MoCuSi in P4/nmm
functional: r²SCAN
M_tot per f.u.: 0.00 μ_B

TbMnWO6 in P21/c
functional: r²SCAN+U
remark: 4f moments left out
M_tot per f.u.: 4.00 μ_B

Tl2HgF4 in I4/mmm
functional: r²SCAN+rVV10
magnetic moment: 0.00 μB per formula unit

CeYS2 in R-3m
functional: GGA-PBE
total spin moment: 0.00 μB/formula unit

L21 ScCo2Sn
functional: GGA-PBEsol
remark: other calculations of this phase find no net moment
net moment: 1.05 μB/formula unit

Na2ScMnSe4 in P2/m
functional: GGA-PBEsol
magnetic moment: 4.0 μB/formula unit

GeMo2O6 in P42/mnm
functional: r²SCAN
net moment: 0.00 μB/formula unit

MgV2O5 in Cmcm
functional: Hartree-Fock
remark: other calculations of this phase find no net moment
magnetic moment per formula unit: 2.0 μB

MnIn in P6/mmm
functional: optB88-vdW+SOC
remark: another spin order may be lower
total moment μ_tot: 2.98 μB per formula unit

Ca3AgV4(PO4)8 in C2/m
functional: r²SCAN+U
remark: the magnetic order is undecided
net moment: 0.00 μB/formula unit

MnC6H2O4N2·2H2O in P-1
functional: r²SCAN
total spin moment: 0.00 μB per formula unit

Co4AgAl5 in P4/mmm
functional: PBEsol+SOC
total spin moment: 0.02 μB per formula unit